First-principles data

compound; space group; functional; solar absorptance of an opaque sample [%]; visible light transmittance of a 10 nm film [%]; width of the hyperbolic frequency range [eV]; mean ε2 over 800–2500 nm (interband only, no Drude term)
LiAcSi; P63/mmc; r²SCAN; 56; 33; 0.00; 16